Simulation summary

Calculations on Ga1 Rh1 Sr2 (R3m) with r²SCAN yield a ratio of the second-greatest to the greatest of the three principal plasma energies of 1, a share of sunlight that a flat surface absorbs of 41 %, a transmittance of daylight through a film 10 nm thick of 41 %, a plasmonic quality −ε1/ε2 at 633 nm of 0.36, a reflectance at 633 nm of 50 % and a contrast of the reflectance between polarisations at 633 nm of 33 points.